monoclinic Nb2Ti3C4 in No. 12 by r2SCAN meta-GGA -> K_0 223 GPa
Tl(0001) on LiTaO3(10−10) (lithium niobate structure) by r2SCAN+rVV10 (remark: this method failed a lab check: a work of adhesion's change between two substrates) -> work of separation 0.41 J/m2, work of adhesion (lesser of the work of separation and twice the metal surface energy) 0.41 J/m2, contact angle (CA) 97 degrees